Calculated properties

tetragonal As$_{2}$B$_{3}$Sb in I$\bar{4}$m2 by LDA -> V/N 15 Å3/atom